Calculated properties

4H-SiC, O-N pair (O_{C}–N_{i}) by DFT-r2SCAN (remark: O_C–N_i(+1) can rearrange into a lower defect; O_C–N_i(0) can rearrange into a lower defect; O_C–N_i can rearrange into a lower defect) => (+1/0) level relative to the valence band maximum 1.53 eV
HgCd2Se3 in Cc, interstitial H by r2SCAN+rVV10 with HSE06 band edges => (+1/0) level relative to the valence band maximum 0.93 eV, (+1/0) level's depth below the conduction band minimum 0.01 eV
wolframite-type ScTaO4, Ta interstitial (Ta_{i}) by DFT-HSE06 (remark: further charges may be stable) => (+1/0) level relative to the valence band maximum 4.63 eV, (+1/0) level's depth below the conduction band minimum 1.20 eV, (0/−1) level relative to the valence band maximum 4.80 eV, (0/−1) level's depth below the conduction band minimum 1.02 eV, (−1/−2) level relative to the valence band maximum 5.27 eV, (−1/−2) level's depth below the conduction band minimum 0.56 eV
SrLaAsSe in R3m, N on Se's site by DFT-HSE06 => (0/−1) level relative to the valence band maximum 0.03 eV, (0/−1) level's depth below the conduction band minimum 1.33 eV
La2SnS5 in Pbam, N substitutional on S (N_{S}), 4g site at (0.19, 0.07, 0) by DFT-HSE06 => (+1/0) level relative to the valence band maximum 0.59 eV, (+1/0) level's depth below the conduction band minimum 0.00 eV
tetragonal perovskite SrZrO3, O vacancy (V_{O}), 4a (0, 0, 0.25) by DFT-HSE06 (remark: further charges may be stable; The perfect crystal gains by a distortion that a defect or a carrier set off in another calculation, so it is probably unstable at 0 K, and these numbers are for the undistorted form) => (+2/+1) level relative to the valence band maximum 3.72 eV, (+2/+1) level's depth below the conduction band minimum 1.50 eV, (+1/0) level relative to the valence band maximum 4.28 eV, (+1/0) level's depth below the conduction band minimum 0.94 eV
CaSc2TiO6 in R3, Ti vacancy (V_{Ti}) by DFT-HSE06 => (+4/+3) level relative to the valence band maximum 0.64 eV, (+4/+3) level's depth below the conduction band minimum 4.56 eV, (+1/0) level relative to the valence band maximum 1.30 eV, (+1/0) level's depth below the conduction band minimum 3.90 eV
rhombohedral alite (Ca3SiO5), Cl substitutional on O (Cl_{O}), 3a (0, 0, 0.83) by DD-RSH-CAM (remark: further charges may be stable; The perfect crystal gains by a distortion that a defect or a carrier set off in another calculation, so it is probably unstable at 0 K, and these numbers are for the undistorted form) => (+1/0) level relative to the valence band maximum 6.59 eV, (+1/0) level's depth below the conduction band minimum 0.07 eV
HfGe2O6 in C2/c, interstitial O by r2SCAN with HSE06 band edges (remark: further charges may be stable) => (+2/+1) level relative to the valence band maximum 1.48 eV, (+2/+1) level's depth below the conduction band minimum 4.49 eV, (+1/0) level relative to the valence band maximum 1.55 eV, (+1/0) level's depth below the conduction band minimum 4.41 eV, (0/−2) level relative to the valence band maximum 3.23 eV, (0/−2) level's depth below the conduction band minimum 2.73 eV
Ag2MgGeS4 in I-4, Ge vacancy (V_{Ge}) by r2SCAN with HSE06 band edges => (+2/+1) level relative to the valence band maximum 0.83 eV, (+2/+1) level's depth below the conduction band minimum 1.60 eV
Zn2TeSe in I-42d, F on Te's site by DFT-HSE06 => (+1/−1) level relative to the valence band maximum 1.64 eV, (+1/−1) level's depth below the conduction band minimum 0.65 eV
MgSnN2 in I-42d, N-on-Sn antisite (N_{Sn}) by DFT-HSE06 => (+1/0) level relative to the valence band maximum 2.01 eV, (+1/0) level's depth below the conduction band minimum 0.16 eV
tetragonal LaVO4 in I41/amd, vanadium-on-La antisite by DD-RSH-CAM => (+2/+1) level relative to the valence band maximum 0.89 eV, (+2/+1) level's depth below the conduction band minimum 5.36 eV, (+1/0) level relative to the valence band maximum 2.92 eV, (+1/0) level's depth below the conduction band minimum 3.33 eV, (0/−1) level relative to the valence band maximum 4.15 eV, (0/−1) level's depth below the conduction band minimum 2.10 eV
Ca3AlP3 in Pnma, interstitial P by DFT-HSE06 (remark: further charges may be stable) => (0/−1) level relative to the valence band maximum 1.02 eV, (0/−1) level's depth below the conduction band minimum 0.54 eV
ordered Ga0.2Al0.8P in Imm2, Cr substitutional on Ga (Cr_{Ga}) by DFT-HSE06 => (+1/0) level relative to the valence band maximum 0.53 eV, (+1/0) level's depth below the conduction band minimum 1.74 eV, (0/−1) level relative to the valence band maximum 1.29 eV, (0/−1) level's depth below the conduction band minimum 0.99 eV
BiInTeS2 in P21/m, N substitutional on Te (N_{Te}) by r2SCAN+rVV10 with HSE06 band edges => (+1/−1) level relative to the valence band maximum 0.44 eV, (+1/−1) level's depth below the conduction band minimum 1.17 eV